| Crystal | Symmetry | Case | experiment | Theory | Remark | Average electron effective mass [m0] |
|---|---|---|---|---|---|---|
| marcasite-type osmium diphosphide | Pnnm, No. 58 | - | - | r2SCAN | - | 0.80 |
| wurtzite boron phosphide | - | P = 8 GPa | BP (zincblende, F-43m) at ambient pressure: electron mass = 0.67 m_e (300 K) | GFN1-xTB (tight binding) | doubtful | 0.54 |
| NaCl (table salt) | - | - | - | WC | - | 0.40 |
| T2-MgAl2C2 | - | - | - | LDA (VWN) | - | 0.37 |